Calculations on SrZn3O4 (space group Cm) with r2SCAN yield a bulk modulus K of 48 GPa. Calculations on TiTaCAs (space group P63mc) with r2SCAN yield a bulk modulus K of 206 GPa. With r2SCAN, we obtain for SrLaCuGaO5 (space group Cc) a bulk modulus K of 120 GPa. Calculations on PbGe2Si5 (space group Cm) with PBEsol yield a bulk modulus K of 73 GPa. With r2SCAN, we obtain for TaNi4Ag (space group F-43m) a bulk modulus K of 225 GPa. With r2SCAN, we obtain for Ca2Zr7O16 (space group R-3) a bulk modulus K of 184 GPa. With r²SCAN+rVV10, we obtain for C10H5ClO3 (space group P-1) a bulk modulus K of 15 GPa. Calculations on Li4Fe2Si3O10 (space group C2/c) with r²SCAN+U yield a bulk modulus K of 87 GPa. With r2SCAN, we obtain for Sc3Zr2 (space group C2/c) a bulk modulus K of 71 GPa. With r²SCAN+U+rVV10, we obtain for TiGeO3 (space group R-3) a bulk modulus K of 49 GPa. With r2SCAN, we obtain for Sc2Pt4GaGe (space group Amm2) a bulk modulus K of 167 GPa. With MACE-MPA-0+D3(BJ) (machine-learned potential), we obtain for Mo3SSe5 (space group Cm) a bulk modulus K of 59 GPa. With r2SCAN, we obtain for Mn2Ga3 (space group P-3m1) a bulk modulus K of 78 GPa. With r2SCAN, we obtain for SrAg2GeSe2S2 (space group C2) a bulk modulus K of 43 GPa. With r2SCAN, we obtain for La3NiIr2Zn3 (space group P-62m) a bulk modulus K of 84 GPa. Calculations on Y4Te3S (space group R-3m) with r²SCAN+rVV10 yield a bulk modulus K of 73 GPa.